According to r2SCAN meta-GGA, HgMg3Te2Se2 [Cmm2] has an average distance d_avg from Te to the 4 nearest atoms of 2.781 angstrom.